Simulation summary

Calculations on tantalum vanadium selenide (TaVSe5) (I4mm) with DFT-r2SCAN yield a volume of the unit cell of 515.2 Å³, a number of formula units Z of 2 and a volume per atom of 36.80 Å³.
Calculations on hafnium chromium carbide (Hf2Cr2C3) (C2/m) with DFT-PBEsol yield a volume of the unit cell of 158.9 Å³ and a number of atoms in the cell of 14.
With DFT-PBEsol, we obtain for ilmenite-type CaSnO3 a volume of the unit cell (hexagonal axes) of 400.0 Å³ and a number of formula units Z of 6.
Calculations on beta-W-type Nb3In with r2SCAN+SOC yield a volume of the unit cell (Z = 2) of 149.6 Å³.
With PET-OMat-S (machine-learned potential), we obtain for τ-MnAl (P4/mmm) a volume of the unit cell of 26.59 Å³ and a number of atoms in the cell of 2.
With SevenNet-0+D3(BJ) (machine-learned potential), we obtain for WHfSi2O8 (Imm2) a volume of the unit cell (Z = 2) of 242.8 Å³.
Calculations on fcc Ni with SCAN yield a volume of the unit cell of 41.78 Å³ and a number of atoms in the cell of 4.
Calculations on InGeSbSe4 (R3m) with r2SCAN+rVV10 yield a volume of the unit cell (hexagonal axes, Z = 3) of 532.4 Å³.
Calculations on silver titanium chromium sulfide (Ag2TiCrS4) (P2/m) with mBEEF (remark: doubtful) yield a volume of the unit cell of 164.8 Å³ and a number of atoms in the cell of 8.
With r2SCAN+SOC, we obtain for Zr2CuAs4 (P-4m2) a volume of the unit cell (7 atoms) of 129.7 Å³.
Calculations on Mg2SiGe2 (Cm) with DFT-HSE06 yield a volume of the unit cell (Z = 4) of 422.8 Å³.
With DFT-PBEsol, we obtain for Ti2As (I4/mmm) a volume of the unit cell (Z = 4) of 185.9 Å³ and a volume per atom of 15.49 Å³.
With r2SCAN+rVV10, we obtain for mercury molybdenum selenide (Hg3Mo8Se16) (R3m) a volume of the unit cell (hexagonal axes, Z = 3) of 1806 Å³.
Calculations on ScCu2InO4 (P-3m1) with DFT-PBE yield a volume of the unit cell of 109.4 Å³ and a number of formula units Z of 1.
Calculations on the Nb-Co-Pt-Al compound Nb20Co3Pt6Al (P2/m) with DFT-r2SCAN yield a volume of the unit cell of 496.8 Å³ and a number of atoms in the cell of 30.
Calculations on PdGe2 (Cmce) with DFT-r2SCAN yield a volume of the unit cell (24 atoms) of 417.1 Å³.